First-principles data

According to GGA-PBEsol, MnTaGe4 in C2/m has a unit cell volume (12 atoms) of 177.3 Å³ and a volume per atom of 14.77 Å³. At the GGA-PBEsol level, GaTlAs2 in P4/mmm shows a unit cell volume (Z = 1) of 87.97 Å³. At the r²SCAN+U level, Li3UO4 in C2/m shows a unit cell volume of 177.0 Å³ and a number of formula units Z of 2. At the HSE06 level, WSi in P4/nmm shows a unit cell volume (Z = 2) of 55.71 Å³ and a volume per atom of 13.93 Å³. According to B3LYP, orthorhombic CoHoO3 has a unit cell volume (Z = 4) of 207.6 Å³. At the GGA-PBEsol level, MgPb2SnSe2S2 in P21/m shows a unit cell volume (Z = 2) of 393.1 Å³. According to GGA-PBE, B3 AlAs has a unit cell volume (Z = 4) of 191.3 Å³. At the r²SCAN+rVV10 level, Se in Cc shows a unit cell volume (20 atoms) of 693.0 Å³. At the HSE06 level, Y3SbO6 in I213 shows a unit cell volume of 1208 Å³, a number of atoms in the cell of 80 and a volume per atom of 15.10 Å³. At the GGA-PBEsol level, ZnRh2W in Fm-3m shows a unit cell volume of 225.1 Å³ and a number of formula units Z of 4. At the r²SCAN level, CuPt3Ca2 in R-3m shows a unit cell volume (hexagonal axes, 18 atoms) of 324.4 Å³. At the r²SCAN+SOC level, TaLuGe4 in Amm2 shows a unit cell volume of 216.0 Å³, a number of atoms in the cell of 12 and a volume per atom of 18.00 Å³.